First-principles data

At the mBEEF level, molybdenum trifluoride (MoF3) [#167] (remark: not the ground state) shows a volume of the unit cell (hexagonal axes, 24 atoms) of 344.2 Å³.
According to r²SCAN, RhNiAl2 [P4/mmm] has a volume of the unit cell (Z = 1) of 50.11 Å³.
According to mBEEF, γ-Ge3N4 [Fd-3m] has a volume of the unit cell (56 atoms) of 550.6 Å³.
At the r²SCAN level, MnFeCoPt [F-43m] shows a volume of the unit cell (Z = 4) of 214.7 Å³ and a volume per atom of 13.42 Å³.
According to r²SCAN, Cd3MgS3Se [Amm2] has a volume of the unit cell of 409.3 Å³ and a number of formula units Z of 2.
According to GGA-PBE, LaYNb2O8 [C2] has a volume of the unit cell (24 atoms) of 324.2 Å³.
At the DFT-LDA level, KNaS [#194] (remark: doubtful: it relaxed to a cell whose proportions differ from the given one's by over 8%) shows a volume of the unit cell (Z = 2) of 138.4 Å³.
According to r2SCAN+D4, C6H2O2Cl2 [P21/c] has a volume of the unit cell of 313.2 Å³ and a number of formula units Z of 2.
According to r²SCAN, Pb2TiO4 [#135] has a volume of the unit cell (28 atoms) of 455.6 Å³.
According to r²SCAN, Ag3Sn [I4/mmm] has a volume of the unit cell of 151.0 Å³, a number of atoms in the cell of 8 and a volume per atom of 18.87 Å³.
At the r²SCAN level, alpha-PbO2-type germanium dioxide shows a volume of the unit cell (Z = 4) of 109.5 Å³.
According to GGA-PBE, delta′-dititanium nitride has a volume of the unit cell of 152.7 Å³, a number of atoms in the cell of 12 and a volume per atom of 12.73 Å³.